First-principles data

- NpBr4F (I4/m): r2SCAN+rVV10 saturation magnetic polarisation Js 0.12 T
- beta-MgAgSb (P4/nmm): r²SCAN single-crystal elastic constant C11 101 GPa, single-crystal elastic constant C12 25.6 GPa, single-crystal elastic constant C13 54.6 GPa, single-crystal elastic constant C33 86.4 GPa, single-crystal elastic constant C44 24.5 GPa, single-crystal elastic constant C66 6.1 GPa
- LaWB4 (Pbam), (010)-oriented surface: r²SCAN surface energy per unit area 2.1 J m-2
- CdZn4O5 (I-4m2): r²SCAN largest ωLO among the polar modes 545 cm-1
- CuAsSe (Pbcn), T = 300 K: r²SCAN lattice contribution to the thermal conductivity along a within one grain of size 100 nm 2.1 W m-1 K-1, intragranular κ_lat along the b axis (grain size 100 nm) 2.2 W m-1 K-1, c-axis κph within one 100 nm crystallite 2.0 W m-1 K-1
- Ni5Zn2Si (I4/mmm): r²SCAN resistivity–mean free path product along the worst axis 11.9 ×10⁻¹⁶ Ω m²
- olivine-type LiMgAsO4, T = 300 K: r²SCAN third-order force as a percentage of the second-order force for classical thermal displacements 15, % of heat-carrying phonon scattering from 4ph processes 16, percentage contribution of tunneling to thermal conductivity 16
- La2NiSn3 (Cm): r²SCAN N(EF) 0.43 per eV per atom
- half-Heusler VFeSb(100)/tetragonal Cu2ZnSnSe4(100) junction: r2SCAN+rVV10 ideal work of separation 1.86 J m-2, shortest interatomic distance across the interface 2.39 Å, interface dipole Δ -0.83 eV
- C15H11Br2MnN3 (C2/c): r2SCAN+rVV10 density of states effective mass for electrons 7.1 mₑ, 300 K effective density of conduction-band states NC 4.7e+20 per cm³, spacing of the two lowest conduction bands in the spin channel of the CBM 0.15 eV, m*_DOS,h 22 mₑ, valence-band effective DOS at 300 K 2.5e+21 per cm³, ΔE to next VB (same spin) 0.82 eV
- CaAs (P-62m), T = 600 K: r2SCAN+rVV10 κph 2.8 W m-1 K-1, lattice thermal conductivity without isotope scattering 2.8 W m-1 K-1, phonon thermal conductivity κph in grains of size 100 nm 2.0 W m-1 K-1, phonon thermal diffusivity 1.8 mm²/s, CV/V 1.57 MJ/(m³ K), anharmonic phonon linewidth as a percentage of phonon frequency (weighted by heat capacity) 2.9
- CoGe13Si17P (P1): r²SCAN ΔE_hull 88 meV per atom, E_coh per atom 4.27 eV per atom, crystallographic density Dx 3.76 g/cc
- RuPt2 (I4/mmm), neutral Ru-on-Pt antisite, 27-atom cell: PBEsol+DMFT largest screened d-shell local moment in the paramagnetic phase 0.296 μ_B, largest instantaneous d-electron local moment 1.616 μ_B
- ScTaO4 (Pnc2), Sc vacancy: r2SCAN with HSE06 band edges (remark: further charges may be stable) (+2/0) charge transition level above the VBM 1.11 eV, (+2/0) charge transition level below the CBM 4.13 eV, (0/-3) charge transition level above the VBM 1.64 eV, (0/-3) charge transition level below the CBM 3.60 eV
- TiAuZn (P-6m2): r²SCAN ε1 at 633 nm -2.5, Im(ε) at 633 nm 22
- YMg2Ga (P4/mmm): r²SCAN interband contribution to ε2 at 3 eV 10, interband contribution to ε2 at 5 eV 7.2
- Sr2HoReO6 (Fm-3m): r²SCAN Drude plasma frequency 2.03 eV, rms band velocity at the Fermi level 2.62 ×10⁵ m/s, ρ0λ product 32.5 ×10⁻¹⁶ Ω m², degree of spin polarization of the current 100 %
- Na2Zn3Cl8 (R-3m): r²SCAN ΔE_hull 44 meV per atom, E_coh per atom 2.87 eV per atom, crystallographic density Dx 2.98 g/cc
- baddeleyite-type HfO2, substitutional calcium on the hafnium site paired with substitutional indium on the hafnium site: HSE06 (remark: the host may rearrange around Ca_Hf–In_Hf(0)) total magnetic moment in charge state 0 1 μ_B
- Zr2SiN (R-3m): LDA B0 175 GPa
- Sr2SnVO6 (P21/c): r2SCAN+U first-neighbor distance r(V–O) 1.88 Å, first-neighbor distance r(Sn–O) 2.02 Å, first-neighbor distance r(Sr–O) 2.53 Å
- NaLiCa4Sb2O2 (P-4m2): G0W0 with spin-orbit coupling calculated energy gap 2.2 eV
- C18H12O14Y2 (P-1): r2SCAN+rVV10 single-crystal elastic constant C44 9.7 GPa, single-crystal elastic constant C55 14.1 GPa, single-crystal elastic constant C66 21.9 GPa, single-crystal elastic constant C14 5.9 GPa, single-crystal elastic constant C15 -6.7 GPa, single-crystal elastic constant C16 -13.9 GPa
- Ge(PO4)F (Pnma), conduction-band electrons: r2SCAN+SOC Seebeck coefficient S at T = 300 K and doping concentration 1e+18 cm⁻³ -408 μV K⁻¹, Seebeck coefficient S at T = 300 K and doping concentration 1e+19 cm⁻³ -217 μV K⁻¹, Seebeck coefficient S at T = 300 K and doping concentration 1e+20 cm⁻³ -71 μV K⁻¹